Computed values

CdZn₃S₂Se₂ (Cm, No. 8); PET-OMat-S (machine-learned potential); unit cell volume 373.0 Å³; number of atoms in the cell 16